AuPd2NiSn2 (space group P3m1) | rMS-RPBEl | volume of the unit cell: 98.46 Å³ | number of atoms in the cell: 6
Sc8Hf3TaN12 (space group C2/m) | r²SCAN | volume of the conventional unit cell (Z = 2): 541.9 Å³
LuScGa2O6 (space group P-3) | MACE-MPA-0 (machine-learned potential) | unit cell volume: 349.0 Å³ | number of atoms in the cell: 30
Mn5Ga6 (space group Immm) | PBEsol | conventional cell volume (22 atoms): 293.0 Å³
NiMo (space group Pm-3m) | mBEEF | volume of the unit cell (Z = 1): 25.88 Å³
La4Ni8AgHgSb6 (space group I-42m) | PBEsol | cell volume V (Z = 2): 774.5 Å³ | volume per atom: 19.36 Å³
Zr5Al3 (space group I4/mcm) | EAM (force field) | cell volume: 688.8 Å³ | number of formula units Z: 4
BaCoSnTe4 (space group I-4) | PBE | conventional cell volume: 504.9 Å³ | number of formula units Z: 2 | volume per atom: 36.06 Å³
CuZnO2 (space group P3m1) | revPBE | unit cell volume (4 atoms): 49.45 Å³
Ba2Ir2Al7In (space group P2/m) | HSE06 | cell volume: 263.7 Å³ | number of formula units Z: 1
Ti2HfIn (space group Cmmm) | r²SCAN | volume of the conventional unit cell (Z = 2): 155.4 Å³
Nb3Al2Mo4 (space group P-3m1) | HSE06 | volume of the conventional unit cell: 145.8 Å³ | number of formula units Z: 1
Ni2NH (space group P-4m2) | PBEsol | conventional cell volume (Z = 1): 32.23 Å³
MgY2F8 (space group C2/m) | SevenNet-l3i5+D3(BJ) (machine-learned potential) | cell volume V: 290.4 Å³ | number of formula units Z: 2
PtGa2SiS6 (space group P4_2/m) | HSE06+D3 | conventional cell volume: 784.0 Å³ | number of formula units Z: 4
BaGaBi2 (space group C2/c) | r2SCAN+rVV10 | unit cell volume: 521.0 Å³ | number of formula units Z: 4 | volume per atom: 32.56 Å³
PtNi2 (space group P-3m1) | EAM (force field) | volume of the conventional unit cell (Z = 1): 36.12 Å³
KZrTe2 (space group R3m) | r2SCAN+rVV10 | unit cell volume (hexagonal axes): 369.5 Å³ | number of atoms in the cell: 12 | volume per atom: 30.79 Å³
CoAgRu6 (space group P2/m) | r²SCAN (remark: doubtful) | volume of the conventional unit cell: 110.3 Å³ | number of atoms in the cell: 8
IrHgS4 (space group P2/m) | PBEsol | cell volume V (Z = 1): 113.5 Å³ | volume per atom: 18.92 Å³
wurtzite InAs | r2SCAN+D3(BJ) | cell volume: 112.3 Å³ | number of formula units Z: 2
Na2PbSnO4 (space group P-6m2) | MACE-MPA-0 (machine-learned potential) | volume of the conventional unit cell (Z = 1): 129.8 Å³
K3Au2Br5 (space group I4/mmm) | PBEsol | cell volume: 577.7 Å³ | number of formula units Z: 2 | volume per atom: 28.88 Å³
ZnSnCu2O4 (space group I4mm) | rev-vdW-DF2 | unit-cell volume: 232.8 Å³ | number of atoms in the cell: 16
Al6P2As3Sb (space group P3m1) | PBEsol | unit cell volume: 218.5 Å³ | number of formula units Z: 1
rhombohedral Ni3Se2 (space group R32) | PET-OMat-S (machine-learned potential) | unit cell volume (hexagonal axes, Z = 3): 227.9 Å³ | volume per atom: 15.20 Å³
PtZr3S6Se2 (space group R-3m) | PET-OMat-S (machine-learned potential) | unit-cell volume (hexagonal axes, 36 atoms): 846.5 Å³
Zn(O2)F2 (space group P2/c) | r2SCAN+rVV10 | unit cell volume (Z = 2): 133.7 Å³
MnOsB2 (space group P-6m2) | r²SCAN | cell volume: 79.36 Å³ | number of atoms in the cell: 8
RbAu2PSe4 (space group I222) | HSE06 | volume of the conventional unit cell (Z = 2): 494.7 Å³ | volume per atom: 30.92 Å³
MgAu2SiSSe3 (space group Cm) | SCAN+rVV10 | unit cell volume (Z = 2): 365.8 Å³
PdMg (space group R-3m) | PET-MAD-S 1.6 (machine-learned potential) | conventional cell volume (hexagonal axes): 97.91 Å³ | number of formula units Z: 3